Computed values

DFT-r2SCAN run on Ba2SrSbO6 (space group Fm-3m) finished: field gradient Vzz (Ba) = 0.00 ×10²¹ V/m², field gradient Vzz (Sr) = 0.00 ×10²¹ V/m², field gradient Vzz (Sb) = 0.00 ×10²¹ V/m², field gradient Vzz (O) = 2.76 ×10²¹ V/m², field gradient's asymmetry (O) = 0.00, quadrupole coupling size (O) = 1.71 MHz
DFT-r2SCAN run on PdGaCrO6 (space group P42nm) finished: electron mass (in the ab plane) = 0.62 m_e, electron mass (along c) = 9.0 m_e
HISS+SOC run on Si3Ge3N8 (space group R-3m) finished: mean electron mass = 0.36 m_e
r²SCAN+rVV10 run on HgCd4S5 (space group R3m), at a temperature of 300 K finished: lattice thermal conductivity = 1.9 W/(m K), isotopically pure lattice thermal conductivity = 1.9 W/(m K), lattice thermal conductivity in 100 nm grains = 1.6 W/(m K), lattice thermal diffusivity = 1.2 mm²/s, isochoric heat capacity = 1.53 MJ/(m³ K), heat capacity weighted anharmonic linewidth percent of frequency = 3.5